Computed values

* MoPt in P-6m2, no. 187: r²SCAN+SOC unit cell volume (Z = 1) 30.44 Å³
* A15 V3Pt in Pm-3n: DFT (r2SCAN) unit cell volume (8 atoms) 109.8 Å³
* ZrTiAl in P63/mmc: DFT (r2SCAN) unit cell volume 113.3 Å³, number of formula units Z 2, volume per atom 18.89 Å³
* CePt2Al3 in P6/mmm: SevenNet-0 (machine-learned potential) unit cell volume 109.2 Å³, number of formula units Z 1, volume per atom 18.20 Å³
* NbRuCu in I4mm, no. 107: SevenNet-l3i5 (machine-learned potential) unit cell volume (6 atoms) 88.03 Å³, volume per atom 14.67 Å³
* EuIrGe3 in I4mm: PBE0 unit cell volume 198.3 Å³, number of atoms in the cell 10
* PrPdSb in P63mc: DFT (r2SCAN) unit cell volume 148.2 Å³, number of atoms in the cell 6
* Bi3GaS3Te3 in Pm, no. 6: rev-vdW-DF2 unit cell volume (Z = 1) 295.7 Å³, volume per atom 29.57 Å³
* Li8PuO6 in R-3: r²SCAN+U unit cell volume (hexagonal axes, 45 atoms) 431.1 Å³, volume per atom 9.580 Å³
* beta-berlinite (AlPO4): DFT (r2SCAN) unit cell volume 256.1 Å³, number of atoms in the cell 18
* Zn7PbGe8As16 in P1, no. 1: hybrid DFT (HSE06) unit cell volume (Z = 1) 754.9 Å³
* AuNiP in P4/nmm: DFT (LDA) unit cell volume (6 atoms) 81.49 Å³, volume per atom 13.58 Å³
* YInSi2O7 in C2, no. 5: hybrid DFT (HSE06) unit cell volume (22 atoms) 273.8 Å³, volume per atom 12.44 Å³
* InAl2P3 in I-4m2, no. 119: TPSS unit cell volume (12 atoms) 268.4 Å³
* LiBa2CuP2 in P-6m2, no. 187: DFT (r2SCAN) unit cell volume (6 atoms) 146.1 Å³
* SiGe9 in Imm2, no. 44: DFT-PBEsol unit cell volume 453.1 Å³, number of formula units Z 2
* CaPtGe in P21/c, no. 14: PET-OMAD-S (machine-learned potential) unit cell volume (Z = 4) 240.6 Å³
* TiWZrC2 in R3m, no. 160: PET-OMat-S (machine-learned potential) unit cell volume (hexagonal axes, Z = 3) 193.3 Å³, volume per atom 12.89 Å³
* MgGa2SnO6 in R3: DFT-PBEsol unit cell volume (hexagonal axes) 314.0 Å³, number of formula units Z 3
* BaVAsO6 in P312: PET-MAD-S 1.6 (machine-learned potential) unit cell volume 123.7 Å³, number of atoms in the cell 9, volume per atom 13.75 Å³
* FeMg6Ge2 in P-62m, no. 189: DFT (r2SCAN) unit cell volume 168.2 Å³, number of formula units Z 1
* InAl3O6 in C2/m, no. 12: DFT-PBEsol (remark: doubtful) unit cell volume 215.2 Å³, number of formula units Z 2
* Pt2SiGe3 in Pm, no. 6: DFT (r2SCAN) unit cell volume 103.5 Å³, number of formula units Z 1
* SrIn2 in Imma, no. 74: hybrid DFT (HSE06) unit cell volume 360.6 Å³, number of atoms in the cell 12